Calculated properties

## europium tantalum oxide Eu2Ta2O7 [Cmcm]
r2SCAN results
net μ_spin (SOC): 13.71 μB per formula unit

## SrScMg4 [F-43m]
r2SCAN results
plasma frequency: 3.56 eV
RMS Fermi velocity: 4.35 ×10⁵ m/s
bulk resistivity × electron mean free path: 17.5 ×10⁻¹⁶ Ω m²

## CuSiF6·4H2O [P21/c]
r²SCAN+U+rVV10 results
Cu-site Vzz: -20.8 ×10²¹ V/m²
(Vxx − Vyy)/Vzz at the Cu site: 0.03
Cu quadrupolar coupling magnitude: 110 MHz
position of the highest-frequency peak in the copper NQR spectrum: 55.2 MHz
Si-site Vzz: -0.11 ×10²¹ V/m²
(Vxx − Vyy)/Vzz at the Si site: 0.98

## zirconium titanium selenide ZrTi2Se6 [R-3], +1.5% (0001) biaxial strain
HSE12s results
calculated Eg: 0.58 eV

## Cu2ZnGeTeSe3 [P1]
r2SCAN results
calculated Eg: 0.27 eV

## In3GaP2As2 [Amm2], strained +3.38% in shear between [100] and [010]
HSE06 results
softest optical mode frequency at q = 0 (negative if unstable): 48.87 cm⁻¹

## film of Rb2O(110) on Sr4As2O(001), coincidence cell 3
r²SCAN+rVV10 results
separation work: 0.860 J m-2
shortest distance across the interface: 2.26 Å
interfacial dipole: -1.92 eV

## vanadium indium nitride V2InN [R3m]
PBEsol results
DOS near EF (about ±0.2 eV): 0.748 states/eV per atom
mean magnitude of the group velocity on the Fermi surface: 2.923 10⁵ m/s

## CeOs2B2 [Fddd], (001) surface, ending in Os over CeB2
r2SCAN results
Δz of surface Os (positive away from the slab center): -0.23 Å

## zirconium tin antimonide ZrSnSb [P4/nmm]
r2SCAN results
bare Drude plasma energy: 4.38 eV
smallest principal value of unscreened ħω_p: 2.15 eV
lowest-energy plasmon: 16.14 eV
opaque-surface solar absorptance α_sol: 50 %
luminous transmittance of a 10 nm thick film: 23 %
bandwidth of hyperbolic dispersion: 0.00 eV

## gamma-gallium monoselenide, Cl on the Se site (Cl_{Se}), at (0, 0, 0.48) on Wyckoff site 3a, growth optimized to form this defect
r²SCAN+rVV10 with HSE06 band edges results
defect formation energy E^f for a mid-gap Fermi level: 1.18 eV

## TiTaB2N [P3m1]
PBEsol results
density ρ: 9.45 g/cc
energy relative to competing phases: 91 meV per atom
DOS at the Fermi level: 0.10 per eV per atom

## CuSe3I [R-3m]
r²SCAN+rVV10 results
K/G: 1.79
longitudinal sound velocity vL: 2.91 km s⁻¹
shear wave velocity: 1.65 km s⁻¹
Debye velocity: 1.83 km s⁻¹
Debye temperature: 182 K
minimum lattice thermal conductivity κ_min: 0.38 W/m-K

## Sr5SnTe6 [C2/m]
r²SCAN+rVV10 results
rms vibrational amplitude of Te in the a direction at 298 K: 0.109 Å
rms displacement of Te along the b axis at 298 K: 0.109 Å
Te c-axis RMS displacement at 298 K: 0.109 Å

## praseodymium cobalt boride PrCo2B2 [I4/mmm]
r2SCAN results
Co-site Vzz: 1.69 ×10²¹ V/m²
(Vxx − Vyy)/Vzz at the Co site: 0.00
Co quadrupolar coupling magnitude: 17.2 MHz
position of the highest-frequency peak in the cobalt NQR spectrum: 3.69 MHz
B-site Vzz: 0.94 ×10²¹ V/m²
(Vxx − Vyy)/Vzz at the B site: 0.00

## Cu2CdSnTe3S [Cm]
r²SCAN+rVV10 results
κL along a at 300 K (BTE, r2SCAN): 4.39 W/m-K
lattice contribution to the thermal conductivity along b at 300 K (Boltzmann transport, r2SCAN meta-GGA): 4.08 W/m-K
phonon thermal conductivity along the c axis at 300 K from r2SCAN Boltzmann transport calculations: 3.64 W/m-K
r2SCAN BTE mean free path Λ50 at 50% thermal conductivity accumulation at 300 K: 91.6 nm
directionally averaged lattice thermal conductivity κl at 300 K for a monoisotopic composition (Peierls–Boltzmann equation, r2SCAN): 3.96 W/m-K
4ph share of heat-carrying phonon scattering at T = 300 K in vdW-corrected r2SCAN: 16.9 %

## K3Bi2(AsO4)3 [C2/c]
r2SCAN results
electron DOS effective mass: 2.9 m_0
conduction band effective density of states Nc at 300 K: 1.2e+20 cm^-3
ΔE to next CB: 0.00 eV
hole effective mass: 5.5 m_0
density-of-states mass md* for holes: 7.3 m_0
valence-band effective DOS at 300 K: 5e+20 cm^-3

## intermetallic VZn5 [Cmmm]
PET-OMat-S (machine-learned potential) results
softest optical mode frequency at q = 0 (negative if unstable): 117.0 cm⁻¹

## zirconium phosphide Zr3P2 [Pnma]
r2SCAN results
elastic tensor component C44: 92.6 GPa
elastic tensor component C55: 85.8 GPa
elastic tensor component C66: 91.4 GPa

## yttrium silver tin sulfide YAgSnS3 [Pnma], missing Y atom (V_{Y})
r²SCAN with HSE06 band edges results
remark: further charges may be stable
transition level (+/−) above Ev: 0.28 eV
transition level (+/−) below Ec: 1.53 eV
transition level (−/3−) above Ev: 0.42 eV
transition level (−/3−) below Ec: 1.39 eV

## sodium thallium indium chloride Na2TlInCl6 [R3]
r²SCAN+rVV10 results
convex hull distance ΔE_hull: 33 meV per atom
cohesive energy: 3.19 eV/atom
density ρ: 3.59 g/cc
ΔEf with SOC: -1.653 eV/atom

## GeAsS3 [C2/m], lattice fixed to that of SiAsS3
HSE06 results
calculated Eg: 2.08 eV

## YScN2 [P4/mmm], holes
r²SCAN + spin-orbit coupling results
remark: The undoped crystal's own electrons and holes change the coefficient by 10 μV/K or more up to 10¹⁹ per cm³ at 600 K and up to 10¹⁹ at 900 K, and the second set's often at heavier doping and lower temperature too. Those values, of which some even have their sign reversed, hang on the gap, and on giving electrons and holes the same relaxation time. r2SCAN usually makes a gap too narrow. HSE06 gives these bands a gap of 0.97 eV
Seebeck coefficient S at T = 900 K and doping concentration 1e+18 cm⁻³: -94 μV K⁻¹
Seebeck coefficient S at T = 900 K and doping concentration 1e+19 cm⁻³: 105 μV K⁻¹
Seebeck coefficient S at T = 900 K and doping concentration 1e+20 cm⁻³: 275 μV K⁻¹
Seebeck coefficient S at T = 900 K and doping concentration 1e+21 cm⁻³: 132 μV K⁻¹

## RbAgThTe3 [Cmcm]
r²SCAN+rVV10 results
Th-site Vzz: 8.80 ×10²¹ V/m²
(Vxx − Vyy)/Vzz at the Th site: 0.23
Th quadrupolar coupling magnitude: 662 MHz
position of the highest-frequency peak in the thorium NQR spectrum: 197 MHz